Computed values

As2Te3(100) covered by In(101)
functional: r2SCAN+rVV10
smallest cross-interface atomic separation: 2.84 Å
interfacial dipole shift: -0.41 eV

Na3As(0001) covered by Pd(111)
functional: r2SCAN+rVV10
smallest cross-interface atomic separation: 2.38 Å
interfacial dipole shift: 3.38 eV

PbZrO3(001) covered by HoMg(100)
functional: r2SCAN+rVV10
smallest cross-interface atomic separation: 2.14 Å
interfacial dipole shift: 0.26 eV

P-43m Cu3NbS4(100) on Fm-3m NaCl(100)
functional: r2SCAN+rVV10
smallest cross-interface atomic separation: 2.40 Å

P4/mmm TaRu(111) on R-3m Bi2Te3(0001)
functional: r2SCAN+rVV10
smallest cross-interface atomic separation: 2.83 Å

TaON(100) covered by HfB12(110), fit 2
functional: r2SCAN+rVV10
smallest cross-interface atomic separation: 1.41 Å
interfacial dipole shift: 0.0680 eV

P63/mmc Ta2GaC(0001) on P4/nmm PrOBr(001)
functional: r2SCAN+rVV10
smallest cross-interface atomic separation: 2.67 Å
interfacial dipole shift: 1.24 eV

Si(100) covered by PbS(100)
functional: r2SCAN+rVV10
smallest cross-interface atomic separation: 2.12 Å

Ba2BiSbO6(11-20) covered by Ag(100)
functional: r2SCAN+rVV10
smallest cross-interface atomic separation: 2.26 Å
interfacial dipole shift: -0.0918 eV

SnO2(110) covered by HfTe2(0001)
functional: r2SCAN+rVV10
smallest cross-interface atomic separation: 3.01 Å
interfacial dipole shift: -1.21 eV

monoclinic HfO2(10-1) covered by CoSi2(111)
functional: r2SCAN+rVV10
smallest cross-interface atomic separation: 1.69 Å
interfacial dipole shift: 1.52 eV

tetragonal HfO2(100) covered by Ta2Se3(10-1)
functional: r2SCAN+rVV10
smallest cross-interface atomic separation: 2.16 Å
interfacial dipole shift: 1.73 eV

PbS(100) covered by TaO2(100)
functional: r2SCAN+rVV10
smallest cross-interface atomic separation: 2.34 Å

As2Te3(201) covered by TmAu(100)
functional: r2SCAN+rVV10
smallest cross-interface atomic separation: 2.73 Å
interfacial dipole shift: -1.21 eV

Ca3AsN(110) covered by PtSe2(0001)
functional: r2SCAN+rVV10
smallest cross-interface atomic separation: 2.46 Å
interfacial dipole shift: 2.52 eV

I-43d Bi4Ge3O12(110) on F-43m CdS(110)
functional: r2SCAN+rVV10
smallest cross-interface atomic separation: 2.20 Å

BaCu2Se2(100) covered by MoB2(10-14)
functional: r2SCAN+rVV10
smallest cross-interface atomic separation: 2.05 Å
interfacial dipole shift: 0.0479 eV

rhombohedral GeTe(11-20) covered by HoMg(110), fit 2
functional: r2SCAN+rVV10
smallest cross-interface atomic separation: 2.58 Å
interfacial dipole shift: -0.621 eV

Ba3P2O8(0001) covered by NbGe2(0001)
functional: r2SCAN+rVV10
smallest cross-interface atomic separation: 2.22 Å
interfacial dipole shift: 3.02 eV

NiO(100) covered by PdAs2(100)
functional: r2SCAN+rVV10
smallest cross-interface atomic separation: 2.42 Å
interfacial dipole shift: 0.572 eV

P-6m2 WC(10-10) on Pm-3m SrTiO3(110)
functional: r2SCAN+rVV10
smallest cross-interface atomic separation: 1.41 Å
interfacial dipole shift: 1.56 eV

PbSe(100) covered by NbP(001)
functional: r2SCAN+rVV10
smallest cross-interface atomic separation: 2.54 Å

SiO2(001) (P4_12_12) covered by Nb3Sn(100)
functional: r2SCAN+rVV10
smallest cross-interface atomic separation: 1.98 Å

AgGaSe2(110) covered by NbAs(001)
functional: r2SCAN+rVV10
smallest cross-interface atomic separation: 2.68 Å

Sr2Nb2O7(010) covered by Ni3Si(110)
functional: r2SCAN+rVV10
smallest cross-interface atomic separation: 1.90 Å
interfacial dipole shift: 0.655 eV

Pnnm CuSe2(010) on I4/mmm La2O2Te(103)
functional: r2SCAN+rVV10
smallest cross-interface atomic separation: 2.71 Å
interfacial dipole shift: 0.952 eV

Cu2WS4(001) covered by PdAs2(100)
functional: r2SCAN+rVV10
smallest cross-interface atomic separation: 2.72 Å
interfacial dipole shift: 0.24 eV

cubic GeTe(110) covered by ZrMo2(110)
functional: r2SCAN+rVV10
smallest cross-interface atomic separation: 2.41 Å
interfacial dipole shift: -0.798 eV

hexagonal GaN(11-20) covered by Hf5Si3(10-10)
functional: r2SCAN+rVV10
smallest cross-interface atomic separation: 2.09 Å
interfacial dipole shift: -0.681 eV

Ga2AsP(112) [zincblende (110)] covered by Cu3VSe4(110)
functional: r2SCAN+rVV10
smallest cross-interface atomic separation: 2.19 Å

Pnma Co2Si(100) on Fd-3m C(100)
functional: r2SCAN+rVV10
smallest cross-interface atomic separation: 1.89 Å
interfacial dipole shift: -1.36 eV

AlInP2(112) [zincblende (110)] covered by Nb2AlC(0001)
functional: r2SCAN+rVV10
smallest cross-interface atomic separation: 2.47 Å
interfacial dipole shift: 0.56 eV